First-principles data

r²SCAN+rVV10 predicts that LiAl2O6H6Cl layered double hydroxide has an isochoric heat capacity (50 K) of 24 J/(mol K), an isochoric heat capacity (100 K) of 66 J/(mol K), an isochoric heat capacity (200 K) of 155 J/(mol K), an isochoric heat capacity (298 K) of 221 J/(mol K), an isochoric heat capacity (600 K) of 304 J/(mol K) and an isochoric heat capacity (1000 K) of 339 J/(mol K). r2SCAN meta-GGA gives AlWTaTi [P4mm, no. 99] an energy above hull of 40 meV/atom, a cohesive energy of 6.30 eV/atom, a states at Fermi level of 0.56 per eV per atom, an unenhanced Sommerfeld coefficient of 5.24 mJ/(mol K²), a density of 11.11 g/cm³ and a formation energy with spin-orbit coupling of -0.241 eV/atom. r2SCAN meta-GGA predicts that BaSn2 [I41/amd] has an energy above hull of 68 meV/atom, a cohesive energy of 3.48 eV/atom, a states at Fermi level of 0.46 per eV per atom, an unenhanced Sommerfeld coefficient of 3.24 mJ/(mol K²), a density of 5.69 g/cm³ and a formation energy with spin-orbit coupling of -0.630 eV/atom. r2SCAN meta-GGA gives IrTiSr2O6 [Fm-3m, no. 225] an energy above hull of 0.0 meV/atom, a cohesive energy of 5.90 eV/atom, a states at Fermi level of 0.27 per eV per atom, an unenhanced Sommerfeld coefficient of 6.5 mJ/(mol K²), a density of 7.03 g/cm³ and a formation energy with spin-orbit coupling of -2.673 eV/atom. r2SCAN meta-GGA predicts that Pd6Pt2Au3 [P-1] has an energy above hull of 46 meV/atom, a cohesive energy of 4.23 eV/atom, a states at Fermi level of 1.00 per eV per atom, an unenhanced Sommerfeld coefficient of 26.0 mJ/(mol K²), a density of 15.6 g/cm³ and a formation energy with spin-orbit coupling of -0.042 eV/atom. r2SCAN meta-GGA predicts that PdRe3 [P63/mmc, no. 194] has an energy above hull of 0.0 meV/atom, a cohesive energy of 6.74 eV/atom, a states at Fermi level of 0.35 per eV per atom, an unenhanced Sommerfeld coefficient of 3.28 mJ/(mol K²), a density of 18.96 g/cm³ and a formation energy with spin-orbit coupling of -0.040 eV/atom. PBEsol+DMFT predicts that NiAg9Ta2 [I4/mmm, no. 139] (I4/mmm atomic arrangement with 67% mixed pairs) has an electronic heat capacity coefficient γ of 37.54 mJ/(mol K²). r²SCAN+rVV10 predicts that BaTaNbS6 [P3] has an isochoric heat capacity (50 K) of 70.2 J/(mol K), an isochoric heat capacity (100 K) of 124.2 J/(mol K), an isochoric heat capacity (200 K) of 182.7 J/(mol K), an isochoric heat capacity (298 K) of 203.4 J/(mol K), an isochoric heat capacity (600 K) of 218.7 J/(mol K) and an isochoric heat capacity (1000 K) of 222.3 J/(mol K). r2SCAN meta-GGA gives ScTiRhPt [F-43m] an energy above hull of 117 meV/atom, a cohesive energy of 5.91 eV/atom, a states at Fermi level of 0.95 per eV per atom, an unenhanced Sommerfeld coefficient of 9.00 mJ/(mol K²), a density of 10.02 g/cm³ and a formation energy with spin-orbit coupling of -0.943 eV/atom. PBEsol+DMFT gives Ti2Te3 [R-3, no. 148] (biaxial ε_∥ = -3%, (10-10) plane) an electronic heat capacity coefficient γ of 12.190 mJ/(mol K²). PBEsol+DMFT gives TaVCSe2 [P3m1, no. 156] an electronic heat capacity coefficient γ of 2.745 mJ/(mol K²). r2SCAN meta-GGA predicts that Ni6CuS8 [R-3, no. 148] has an energy above hull of 108 meV/atom, a cohesive energy of 4.05 eV/atom, a states at Fermi level of 0.31 per eV per atom, an unenhanced Sommerfeld coefficient of 10.9 mJ/(mol K²) and a density of 4.71 g/cm³.